Formula & Symmetry & Case & Functional & Remark & Result \\
\hline
ZGP (ZnGeP$_{2}$) & P-4m2, No. 115 & - & r²SCAN & - & m$_{e}$* 0.18 m_e \\
melt-quenched amorphous AsSbTeSe (atomic ratio As:Sb:Te:Se = 8:18:47:27) & - & - & r2SCAN+rVV10 & a learned potential made the glass; this method failed its lab check; its conductivities tend to be low & Allen–Feldman (AF) thermal conductivity at T = 300 K 0.144 W/m·K; thermal diffusivity κ/(ρc) at 300 K 0.119 mm²/s \\
gallium niobate (GaNbO$_{4}$) & Pnc2, No. 30 & - & r²SCAN & - & m$_{e}$* 3.60 m_e \\
barium orthoarsenate (Ba$_{3}$(AsO$_{4}$)$_{2}$) & R-3m, No. 166 & - & r²SCAN & - & energy separation between the two highest valence bands 0.00 eV \\
cubic La$_{2}$O$_{3}$(110) deposited on KTbS$_{2}$(10-11) & - & - & r2SCAN+rVV10 & - & ideal work of separation 0.751 J/m^2; closest atomic contact across the interface 2.26 angstrom; interfacial dipole -1.67 eV \\
wurtzite AlN & P63mc & Zr on Al's site next to a vacancy of Al & r²SCAN & v_Al can rearrange into a lower defect & binding energy (energy released on pairing) for Zr$_{Al}^{+}$ + v$_{Al}^{+}$ → (Zr$_{Al}$-v$_{Al}$)$^{2+}$ -0.47 eV; binding energy (energy released on pairing) for Zr$_{Al}^{+}$ + v$_{Al}^{0}$ → (Zr$_{Al}$-v$_{Al}$)$^{+}$ 0.31 eV; binding energy (energy released on pairing) for Zr$_{Al}^{+}$ + v$_{Al}^{-}$ → (Zr$_{Al}$-v$_{Al}$)$^{0}$ 1.29 eV; binding energy (energy released on pairing) for Zr$_{Al}^{+}$ + v$_{Al}^{2-}$ → (Zr$_{Al}$-v$_{Al}$)$^{-}$ 1.78 eV; binding energy (energy released on pairing) for Zr$_{Al}^{+}$ + v$_{Al}^{3-}$ → (Zr$_{Al}$-v$_{Al}$)$^{2-}$ 2.23 eV \\
Hf$_{6}$PtAl$_{2}$ & P-62m, No. 189 & biaxially strained by -3% in the (11-20) plane, cell otherwise fixed & rMS-RPBEl & - & DOS near E$_{F}$ (about ±0.2 eV) 0.807 states/eV per atom; strain energy 35.30 meV per atom; average in-plane normal stress (+ tensile, − compressive) -9.883 GPa \\
RbAg$_{4}$Cu$_{3}$F$_{12}$ & Im-3, No. 204 & - & r2SCAN+U & - & electric field gradient V$_{zz}$ at Rb 0.00 ×10²¹ V/m²; electric field gradient V$_{zz}$ at Ag 2.80 ×10²¹ V/m²; Ag-site field-gradient asymmetry parameter 0.00; electric field gradient V$_{zz}$ at Cu -12.7 ×10²¹ V/m²; Cu-site field-gradient asymmetry parameter 0.06; magnitude of the Cu quadrupole coupling constant 67.8 MHz \\